{"formula": "high-temperature cubic RbClO4", "xc": "r²SCAN+SOC", "energy separation of the spin-split valence bands [meV]": 0.00, "spin-splitting energy ΔE (CB) [meV]": 0.00}
{"formula": "InTl2NaCl4", "sg": "P2/m, No. 10", "xc": "r²SCAN+SOC", "energy separation of the spin-split valence bands [meV]": 0.00, "valence-band spin-splitting coefficient α [eV Å]": 0.00, "spin-splitting energy ΔE (CB) [meV]": 0.00, "conduction-band spin-splitting coefficient α [eV Å]": 0.00}
{"formula": "Rb6HCl5", "sg": "C2/m", "xc": "r²SCAN+SOC", "energy separation of the spin-split valence bands [meV]": 0.00, "valence-band spin-splitting coefficient α [eV Å]": 0.00, "spin-splitting energy ΔE (CB) [meV]": 0.00, "conduction-band spin-splitting coefficient α [eV Å]": 0.00}
{"formula": "BaNb4O11", "sg": "P6322", "xc": "r²SCAN+SOC", "energy separation of the spin-split valence bands [meV]": 0.00, "valence-band spin-splitting coefficient α [eV Å]": 0.06, "spin-splitting energy ΔE (CB) [meV]": 61}